Computed values

Formula	Space group	Theory	κ$_{lat}$ at room temperature from Slack's equation [W/m·K]
Mg3W3Si4O10S6F2	Cm	Slack's formula on r²SCAN+rVV10's elastic constants	1.6
TiVO3	R3c	Slack's formula on r²SCAN's elastic constants	10.9